DFT results

Within r²SCAN, Cu4Pt3 (space group R3) is found to have an electronic density of states at the Fermi level N(EF) of 0.53 per eV per atom.
Ba2Ag3ZnAl4 (space group P-4m2) was studied in r²SCAN, where its electronic density of states at the Fermi level N(EF) equals 0.63 per eV per atom.
Within r²SCAN, Ru2V3Nb (space group Cmmm) is found to have an electronic density of states at the Fermi level N(EF) of 0.55 per eV per atom.
RhCoCa2O6 (space group P-1) was studied in r²SCAN+U, where its electronic density of states at the Fermi level N(EF) equals 0.23 per eV per atom.
Al2PdRu (space group Fm-3m) was studied in r²SCAN, where its electronic density of states at the Fermi level N(EF) equals 0.36 per eV per atom.
Within r²SCAN, In7HfMg4 (space group P-3m1) is found to have an electronic density of states at the Fermi level N(EF) of 0.46 per eV per atom.
Within r²SCAN, Pd5RuY6 (space group Cmmm) is found to have an electronic density of states at the Fermi level N(EF) of 0.54 per eV per atom.
NiCoFe4 (space group C2/m) was studied in r²SCAN, where its electronic density of states at the Fermi level N(EF) equals 0.73 per eV per atom.
Bi3TeO7 (space group C2221) was studied in r²SCAN, where its electronic density of states at the Fermi level N(EF) equals 0.14 per eV per atom.
Within r²SCAN, NiTiSc (space group Pnma) is found to have an electronic density of states at the Fermi level N(EF) of 0.63 per eV per atom.
AlGa2Ta2 (space group C2/c) was studied in r²SCAN, where its electronic density of states at the Fermi level N(EF) equals 0.41 per eV per atom.
CoLa2CaSr (space group P4/mmm) was studied in r²SCAN, where its electronic density of states at the Fermi level N(EF) equals 0.80 per eV per atom.
SrLaTi2O6 (space group I-42m) was studied in r²SCAN+U, where its electronic density of states at the Fermi level N(EF) equals 0.20 per eV per atom.
Within r²SCAN, MnTi5 (space group P4/mmm) is found to have an electronic density of states at the Fermi level N(EF) of 1.00 per eV per atom.
Within r²SCAN, La2Zn3Sn6 (space group Cmcm) is found to have an electronic density of states at the Fermi level N(EF) of 0.24 per eV per atom.
AlZn2AuSr (space group I4mm) was studied in r²SCAN, where its electronic density of states at the Fermi level N(EF) equals 0.47 per eV per atom.
NiSi2P3 (space group Imm2) was studied in r²SCAN, where its electronic density of states at the Fermi level N(EF) equals 0.21 per eV per atom.
Within r²SCAN, ZnAg3Sr3 (space group C2/m) is found to have an electronic density of states at the Fermi level N(EF) of 0.46 per eV per atom.
Al3GaCa3 (space group C2/m) was studied in r²SCAN, where its electronic density of states at the Fermi level N(EF) equals 0.52 per eV per atom.
Within r²SCAN, Ga3VTi4 (space group I4/mcm) is found to have an electronic density of states at the Fermi level N(EF) of 0.44 per eV per atom.
RhZr2 (space group I4/mcm) was studied in r²SCAN, where its electronic density of states at the Fermi level N(EF) equals 1.35 per eV per atom.
Sn2RuMg8 (space group Immm) was studied in r²SCAN, where its electronic density of states at the Fermi level N(EF) equals 0.26 per eV per atom.
Within r²SCAN, Al3Ga3Ni10 (space group Pm) is found to have an electronic density of states at the Fermi level N(EF) of 0.47 per eV per atom.
Within r²SCAN, Ga2Zn8Ir (space group C2/m) is found to have an electronic density of states at the Fermi level N(EF) of 0.26 per eV per atom.
Within r²SCAN, InNiMg (space group P21/m) is found to have an electronic density of states at the Fermi level N(EF) of 0.41 per eV per atom.
Ir3RhCa2Sb4 (space group P-4m2) was studied in r²SCAN, where its electronic density of states at the Fermi level N(EF) equals 0.41 per eV per atom.
Within r²SCAN, Mn20Si12C (space group P2/m) is found to have an electronic density of states at the Fermi level N(EF) of 0.44 per eV per atom.
Ta3SnTe6 (space group P63/mcm) was studied in r²SCAN+rVV10, where its electronic density of states at the Fermi level N(EF) equals 0.38 per eV per atom.
Within r²SCAN, PtFe2Cr (space group P4/mmm) is found to have an electronic density of states at the Fermi level N(EF) of 0.36 per eV per atom.
InAg5Ca6 (space group Cmmm) was studied in r²SCAN, where its electronic density of states at the Fermi level N(EF) equals 0.68 per eV per atom.
Within r²SCAN+U, cubic Mn7SrO12 is found to have an electronic density of states at the Fermi level N(EF) of 0.12 per eV per atom.
SnMn4Ti5 (space group P4/mmm) was studied in r²SCAN, where its electronic density of states at the Fermi level N(EF) equals 0.93 per eV per atom.